Simulation summary

We ran r2SCAN+rVV10 on CaSb2 (space group P21/m) and found that its interband ε2 (0.5 eV) is 12, its interband ε2 (0.75 eV) is 18, its interband ε2 (1 eV) is 25, its interband ε2 (1.25 eV) is 28, its interband ε2 (1.5 eV) is 28 and its interband ε2 (2 eV) is 27.

When Ba$_{8}$RhPtAg$_{2}$ (space group P2/m) is calculated with DFT-r2SCAN, the resistivity times mean free path along worst axis is 64.1 ×10⁻¹⁶ Ω m².

When Sr$_{2}$Ag$_{6}$InGa (space group C2/m) is calculated with DFT-r2SCAN, the mean Bader basin volume (Sr) is 21.9 Å³, the mean Bader basin volume (Ag) is 25.7 Å³, the mean Bader basin volume (In) is 27.7 Å³ and the mean Bader basin volume (Ga) is 21.2 Å³.

When Ho$_{3}$N$_{2}$ (space group P-3m1) is calculated with r2SCAN+D4, the barrier to sliding is 9.63 meV/Å² and the barrier to sliding, at the harder gap if there are two is 9.63 meV/Å².

We ran DFT-r2SCAN on BaAlBO4 (space group Cm) and found that its field gradient Vzz (Ba) is 9.09 ×10²¹ V/m², its field gradient's asymmetry (Ba) is 0.05, its quadrupole coupling size (Ba) is 51.9 MHz, its highest NQR line (Ba) is 26.0 MHz, its field gradient Vzz (Al) is 0.25 ×10²¹ V/m² and its field gradient's asymmetry (Al) is 0.70.

When MnPd$_{3}$Cu$_{2}$ (space group P-3m1) is calculated with DFT-r2SCAN, the bulk modulus is 162 GPa.

We ran r2SCAN, against HSE06's band edges on Al incorporated on the Hf sublattice in Hf$_{2}$TaO$_{2}$N$_{3}$ (space group Cmcm) and found that its defect's donor level, below the conduction-band bottom is 2.36 eV, its height of Al's acceptor level above the valence-band top is 0.64 eV and its defect's deepest level, from the nearer band edge is 0.64 eV.

We ran r2SCAN+SOC on the (100) surface of Ag5Cu3 (space group I4mm) (3.9 Å film) (remark: doubtful) and found that its density of states within about 0.2 eV of the Fermi level is 0.265 states/eV per atom.

We ran DFT-r2SCAN on CaAu$_{3}$Si$_{2}$ (space group C2/m) and found that its width of hyperbolic range is 0.00 eV and its mean interband ε2 from 800 to 2500 nm is 37.

When negative charge carriers (e⁻) in Sc$_{2}$GeO$_{5}$ (space group C2/c) is calculated with r2SCAN + SOC, the Seebeck coefficient at 600 K (doping 1e+18 per cm³) is -634 μV/K, the Seebeck coefficient at 600 K (doping 1e+19 per cm³) is -436 μV/K and the Seebeck coefficient at 600 K (doping 1e+20 per cm³) is -246 μV/K.

When ZrRu$_{2}$Si$_{2}$ (space group I4/mmm) is calculated with DFT-r2SCAN, the states at the Fermi level per eV per atom of its element (Zr 4d) is 0.47, the states at the Fermi level per eV per atom of its element (Ru 4d) is 0.37 and the states at the Fermi level per eV per atom of its element (Si 3p) is 0.10.

We ran r2SCAN+rVV10 on FeAl$_{5}$ (space group Pmma) and found that its calculated band gap is 0.00 eV.

When p-type transport in AgMg$_{2}$AlTe$_{4}$ (space group I-42m) is calculated with HSE06 + SOC, the highest power factor over relaxation time (300 K) is 7.5 ×10¹⁰ W/(m K² s), the highest power factor over relaxation time (600 K) is 21 ×10¹⁰ W/(m K² s) and the highest power factor over relaxation time (900 K) is 31 ×10¹⁰ W/(m K² s).

When the YPdSn (10-10) surface (space group P-62m) (top layer a half-occupied layer of YPdSn, then Sn) is calculated with DFT-r2SCAN, the surface energy is 1.27 J/m².

We ran DFT-r2SCAN on Er(SeO$_{3}$)Cl (space group Pnma) (at a temperature of 600 K) and found that its lattice thermal conductivity is 1.2 W/(m K), its isotopically pure lattice thermal conductivity is 1.2 W/(m K), its lattice thermal conductivity in 100 nm grains is 1.1 W/(m K), its lattice thermal diffusivity is 0.57 mm²/s, its isochoric heat capacity is 2.14 MJ/(m³ K) and its heat capacity weighted anharmonic linewidth percent of frequency is 6.6.

When the (111) surface plane of Cs1 H1 O8 P2 Zn2 (space group Cmce, #64) (top layer a half-occupied layer of Cs, then 2 O, from the bulk band edges) is calculated with DFT-HSE06, the surface electron affinity is 1.39 eV.

When P41212 SiO2(001) on P63/mmc InSe(0001) is calculated with r2SCAN+rVV10, the work of separation is 0.602 J/m², the shortest distance across is 2.18 Å and the interface dipole is 2.44 eV.

When La2Pd3AlSi4 (space group P-4m2) is calculated with DFT-r2SCAN, the unscreened plasma energy of free electrons is 4.45 eV, the least unscreened plasma energy over polarisations is 2.45 eV, the lowest plasmon is 15.19 eV, the sunlight absorbed by an opaque piece is 46 %, the daylight through a 10 nm film is 28 % and the width of hyperbolic range is 0.00 eV.

When Sr incorporated on the La sublattice paired with N incorporated on the O sublattice in hexagonal La$_{2}$O$_{3}$ is calculated with PBE0 (remark: the host may rearrange around N_O–Sr_La(+2)), the transition level above valence band (+3/+2) is 2.21 eV.

We ran HSEsol on AgMg$_{15}$Si$_{16}$O$_{48}$ (space group Cmm2) (remark: the magnetic order is undecided) and found that its largest atomic moment is 0.48 μB and its magnetisation is 0.02 T.

We ran DD-RSH-CAM on Br incorporated on the Se sublattice in RbAuSe (space group Cmcm) and found that its transition level above valence band (+1/-1) is 1.94 eV and its transition level below conduction band (+1/-1) is 1.54 eV.

We ran DFT-r2SCAN on Nd2ScRhO6 (space group P21/c) and found that its volume is 12.5 Å³ per atom.

When Au$_{2}$SbTe (space group P-6m2) is calculated with DFT-r2SCAN, the density of states within about 0.2 eV of the Fermi level is 0.437 states/eV per atom, the Drude plasma energy (mean over directions) is 6.939 eV, the Drude plasma energy (in the basal plane) is 6.663 eV, the Drude plasma energy (along c) is 7.460 eV, the resistivity times mean free path, ρλ (mean over directions) is 11.14 10⁻¹⁶ Ω m² and the resistivity times mean free path, ρλ (in the basal plane) is 12.10 10⁻¹⁶ Ω m².

We ran DFT-r2SCAN on Ca$_{8}$In$_{2}$Sn (space group C2/m) and found that its electrons per atom (filled shells, In 5s) is 1.6, its band centre from the Fermi level (filled shells, In 5s) is -5.54 eV, its electrons per atom (filled shells, In 5p) is 4.0, its band centre from the Fermi level (filled shells, In 5p) is -1.38 eV, its electrons per atom (filled shells, Sn 5s) is 1.7 and its band centre from the Fermi level (filled shells, Sn 5s) is -7.46 eV.